{"formula": "K2NaTlP2", "sg": "Ibam", "xc": "HSE06", "computed least direct gap [eV]": 1.37, "computed band gap with spin-orbit coupling [eV]": 1.37, "computed least direct gap with spin-orbit coupling [eV]": 1.37}